DFT results

GaBP2 [P3m1] | PET-OMAD-S (machine-learned potential) | standard entropy at 298.15 K 79.16 J/(mol K)